Computed values

According to PBEsol, tetragonal MnRbSb in P4/nmm, tetragonal has a unit-cell volume of 178.5 Å³, a number of atoms in the cell of 6 and a volume per atom of 29.74 Å³.

According to r²SCAN, orthorhombic Ag4Ga2Sr in Cmmm, orthorhombic has a unit-cell volume (14 atoms) of 287.8 Å³.

At the r²SCAN level, orthorhombic C2GdKO6 in Pmc21, orthorhombic shows a unit-cell volume (Z = 2) of 252.6 Å³ and a volume per atom of 12.63 Å³.

According to r²SCAN, orthorhombic Co2GeMn2NiSb in Pmn21, orthorhombic has a unit-cell volume (Z = 2) of 192.6 Å³ and a volume per atom of 13.76 Å³.